Simulation summary

compound  symmetry  case  functional  remark  result  experiment
Tl2ZrBr5F  I4mm  -  r²SCAN with spin–orbit coupling  -  VB spin splitting 0.00 meV; VB spin-splitting coefficient α 0.06 eV Å; conduction-electron spin splitting 0.00 meV  -
AgIn2AsS2  I-4m2  under an applied pressure of 2 GPa  HSE06  -  lowest q = 0 optical phonon frequency ν_opt (minus sign if imaginary) 39.35 cm⁻¹  -
SCGO (SrGa3Cr9O19)  -  -  r²SCAN+U  -  convex hull distance ΔE_hull 0.0 meV/atom; ρ 5.37 g/cm^3  -
Ca2RhSi3  Fmmm  -  r2SCAN  -  E_form -0.67 eV per atom  -
MgPt4Zn2Ge  P4/mmm  -  r2SCAN  -  CIELAB lightness 76; a* (CIELAB colour) 4; CIELAB b* (+ yellow, − blue) 2; CIE 1976 a,b chroma 4  -
wurtzite-stannite Li2CdGeS4  -  -  PBE  -  calculated band-gap energy 2.25 eV  band gap = 3.15 eV
CaIn(111) slab  Pm-3m  top layer In, then Ca  r2SCAN  -  electron work function 4.02 eV  -
SrPt2GaSn  P2_1/m  -  r2SCAN  -  CIELAB lightness 83; a* (CIELAB colour) 0.00; CIELAB b* (+ yellow, − blue) 10; CIE 1976 a,b chroma 10  -
ZnTiNb2O8  P2  neutral O vacancy (site 3 of 4), 24-atom cell  r2SCAN  -  largest displacement of a host atom 0.680 Å  -
CaLa4Zn  P4/mmm  -  r2SCAN  -  magnetic moment per atom 0.00 μ_B/atom  -
Zr2TiNi3PdAs4  Pm  -  r2SCAN  -  plasma frequency ω_p 0.94 eV; r.m.s. Fermi speed 1.96 ×10⁵ m/s; ρ_0λ product 117 ×10⁻¹⁶ Ω m²; ħω_p,min 0.63 eV; ħω_p (max) 1.12 eV; resistivity × MFP along the best axis 78.8 ×10⁻¹⁶ Ω m²  -
Hf4C2AsSe  P-6m2  -  PBEsol  without LO-TO splitting  highest phonon wavenumber at q = 0 (without LO–TO splitting) 573 cm⁻¹  -
Y2Ir3PtSi4  P-4m2  -  r2SCAN  -  C11 270 GPa; C12 133 GPa; C13 149 GPa; C33 296 GPa; C44 79.3 GPa; C66 75.8 GPa  -
SrRu2SiP  I4mm  neutral interstitial oxygen atom, 25 atoms per supercell, pure elements as reference  MS-PBEl  doubtful: it includes the strain energy of another functional's geometry  ΔE_f -3.31 eV  -
schneiderhöhnite (Fe4As5O13)  -  -  r²SCAN+U  -  depth of the opposite-spin VBM below the overall VBM 0.58 eV; energy of the other spin channel's band edge above the conduction band minimum 0.20 eV  -
Ba2MgZn5  P1  -  r2SCAN  -  density of states at the Fermi level 0.48 per eV per atom  -